Computed values

r²SCAN gives monoclinic NiTi₂NbN₅ (No. 12) a unit cell volume of 694.1 Å³, a number of formula units Z of 8 and a volume per atom of 9.640 Å³.
rSCAN predicts that cubic barium titanium oxide (No. 221) has a unit cell volume of 64.14 Å³ and a number of formula units Z of 1.
r²SCAN+rVV10 predicts that trigonal CuCdZnTe₃ (No. 164) has a unit cell volume (Z = 2) of 338.8 Å³.
PBEsol predicts that monoclinic tantalum(V) oxide (No. 12) has a unit cell volume of 186.9 Å³ and a number of atoms in the cell of 14.
PBEsol gives fluorite-type PtSn₂ a unit cell volume (12 atoms) of 268.4 Å³ and a volume per atom of 22.36 Å³.
PET-OMat-S (machine-learned potential) gives orthorhombic Pt₂GeSi (No. 26) a unit cell volume (8 atoms) of 128.7 Å³.
r²SCAN gives monoclinic Si₂CSn (No. 8) a unit cell volume (Z = 4) of 285.1 Å³ and a volume per atom of 17.82 Å³.
r²SCAN+rVV10 predicts that hexagonal Sr₃HfBi₅ (No. 193) has a unit cell volume of 569.0 Å³, a number of atoms in the cell of 18 and a volume per atom of 31.61 Å³.
r²SCAN predicts that ErFeZn2 (Cmm2) has a unit cell volume (Z = 36) of 2517 Å³ and a volume per atom of 17.48 Å³.
r²SCAN gives tetragonal LuCoC (No. 131) a unit cell volume of 85.50 Å³ and a number of formula units Z of 2.
r²SCAN predicts that Chevrel-phase SnMo₆Se₈ has a unit cell volume (hexagonal axes, 45 atoms) of 958.5 Å³.
SCAN predicts that tetragonal CaRuCuSi₂ (No. 119) has a unit cell volume (Z = 2) of 161.6 Å³ and a volume per atom of 16.16 Å³.
SevenNet-l3i5 (machine-learned potential) predicts that trigonal C₃Si (No. 156) has a unit cell volume (4 atoms) of 32.15 Å³ and a volume per atom of 8.038 Å³.
PBEsol predicts that orthorhombic Sm₃TaO₇ (No. 38) has a unit cell volume (Z = 4) of 605.9 Å³.
r²SCAN+U gives orthorhombic copper tetraborate (No. 63) a unit cell volume of 357.6 Å³ and a number of atoms in the cell of 48.
r²SCAN gives Cu2AuGe (Pmma) a unit cell volume (Z = 20) of 1264 Å³.